MoO(PO4) (P4/n) by r2SCAN+U+rVV10 -> cell volume V 159.0 Å³, number of formula units Z 2
BBaCuLaO5 (P4bm, tetragonal) by GGA-PBEsol -> cell volume V (18 atoms) 228.3 Å³, volume per atom 12.68 Å³